Calculated properties

CoIn2Si2 [C2/m] by r²SCAN => cell volume 346.7 Å³, number of formula units Z 4
NiCo3 [P2/m] by EAM (force field) => unit cell volume 89.55 Å³, number of formula units Z 2
Th2O2S [P-3m1] by r²SCAN => volume of the conventional unit cell (15 atoms) 273.4 Å³
Ir3Ru3MoTa [P-6m2] by r²SCAN => volume of the conventional unit cell (8 atoms) 115.2 Å³